DFT results

Formula; Space group; Case; Functional; Remark; Result
PdMg3Y3Ge2; P-62m, hexagonal; -; r2SCAN; -; "resistivity rise at 300 K 0.36 % per K; resistivity at 77 K 6.6 μΩ cm; resistivity of 8nm wire along best of three axes at 300 K 38 μΩ cm; current weighted mean free path at 300 K 10 nm; Drude lifetime at 300 K 20 fs; electronic thermal conductivity by Wiedemann Franz at 300 K 17 W/(m K)"
CsPbBr3; I4/mcm; +1.6% biaxial strain in the (110) plane; PBEsol; -; "mean electronic relative permittivity 4.540; long-wavelength refractive index (mean over directions) 2.131"
Cmcm AgCuS(010)/I-42d CuInSe2(110); -; -; r²SCAN+rVV10; -; "work of separation 0.485 J/m²; shortest distance across 2.35 Å; interface dipole 0.399 eV"
SnS2O6; P2_1/c, monoclinic; tin self-interstitial, at the defect's most favorable μ limit; r²SCAN with HSE06 band edges; further charges may be stable; formation energy with Fermi level in mid gap 3.71 eV
InPt3Nb12; Pmmm, orthorhombic; -; r2SCAN; -; "reflectance (450 nm) 65 %; reflectance (550 nm) 64 %; reflectance (633 nm) 65 %; reflectance (650 nm) 66 %"
Be4Se3O; P-43m, cubic; -; mBEEF; -; electron effective mass 0.41 electron masses
La6Ag2Zn; P-3m1; -; r2SCAN; -; "mean Bader charge (La) 0.68 e; mean Bader charge (Ag) -1.53 e; mean Bader charge (Zn) -1.05 e"
Zn2Pd2Mg; C2/m, monoclinic; -; r2SCAN; -; states at the Fermi level 0.23 per eV per atom